Ba₃S₄I₂ (C2/c), selenium substitutional on iodine, in equilibrium with the competing phases the host would decompose into; r2SCAN+rVV10 with HSE06 band edges; charge-state +1 formation energy (E_F at the VB maximum): 0.19 eV; charge-state 0 formation energy (E_F at the VB maximum): 0.92 eV; charge-state -1 formation energy (E_F at the VB maximum): 1.77 eV
InGa7As8 (F-43m), Sn on In's site, in the growth that favours it most; r2SCAN with HSE06 band edges (remark: further charges may be stable); charge-state +1 formation energy (E_F at the VB maximum): -0.66 eV; charge-state 0 formation energy (E_F at the VB maximum): 0.39 eV
Y₂MoO₃(SeO₃)₃ (P-1), chlorine substitutional on oxygen, Wyckoff position 2i (0.21, 0.17, 0.95), at the chemical potential limit that most favours the defect; r2SCAN with HSE06 band edges; charge-state +1 formation energy (E_F at the VB maximum): -0.04 eV; charge-state 0 formation energy (E_F at the VB maximum): 2.50 eV; charge-state -1 formation energy (E_F at the VB maximum): 6.73 eV
tetragonal PbTiO3 (P4mm), interstitial Pb, in the growth that favours it most; r2SCAN with HSE06 band edges (remark: further charges may be stable); charge-state +4 formation energy (E_F at the VB maximum): -0.34 eV; charge-state +2 formation energy (E_F at the VB maximum): 1.72 eV; charge-state +1 formation energy (E_F at the VB maximum): 4.39 eV; charge-state 0 formation energy (E_F at the VB maximum): 7.14 eV
Ta₃N₅ (tantalum(V) nitride) (Cmcm), chlorine substitutional on nitrogen, 8f (0, 0.05, 0.12), at equilibrium with the competing phases the host would decompose into; r2SCAN with HSE06 band edges (remark: further charges may be stable); charge-state +2 formation energy (E_F at the VB maximum): -1.95 eV; charge-state +1 formation energy (E_F at the VB maximum): 0.27 eV; charge-state 0 formation energy (E_F at the VB maximum): 2.50 eV
Na₂PdO₂ (Immm), oxygen monovacancy, defect formation energy minimized over growth conditions; r2SCAN with HSE06 band edges; charge-state 0 formation energy (E_F at the VB maximum): 1.15 eV; charge-state -1 formation energy (E_F at the VB maximum): 3.48 eV
Sn₂O₃ (tin sesquioxide) (R-3), oxygen monovacancy, defect formation energy minimized over growth conditions; r2SCAN+rVV10 with HSE06 band edges; charge-state +2 formation energy (E_F at the VB maximum): 0.75 eV; charge-state +1 formation energy (E_F at the VB maximum): 1.08 eV; charge-state 0 formation energy (E_F at the VB maximum): 1.49 eV; charge-state -1 formation energy (E_F at the VB maximum): 3.71 eV; charge-state -2 formation energy (E_F at the VB maximum): 6.24 eV; charge-state -3 formation energy (E_F at the VB maximum): 9.56 eV
AgMg₂InSe₄ (I-42m), zinc substitutional on indium, defect formation energy minimized over growth conditions; r2SCAN+rVV10 with HSE06 band edges; charge-state +1 formation energy (E_F at the VB maximum): 1.78 eV; charge-state 0 formation energy (E_F at the VB maximum): 1.41 eV; charge-state -1 formation energy (E_F at the VB maximum): 1.67 eV